Simulation summary

rVV10 predicts that WTiS3Te (P3m1) has a magnetic moment of 0.02 μB per atom.
r2SCAN gives monoclinic Ag5GaAl6 (No. 12) a mean Bader charge (Ag) of -0.84 e, a mean Bader charge (Ga) of -0.58 e and a mean Bader charge (Al) of 0.79 e.
rVV10 gives monoclinic NbOIBr2 (No. 5) a hole mass (harmonic mean over directions) of 1.777 m_e, a shear modulus (Hill average) of 11.82 GPa, a Young's modulus (Hill average) of 29.65 GPa and a Poisson's ratio (Hill average) of 0.255.
r2SCAN predicts that tetragonal Sr2PdAg3Zn4 (No. 115) has an interband ε2 (3 eV) of 4.3 and an interband ε2 (5 eV) of 2.8.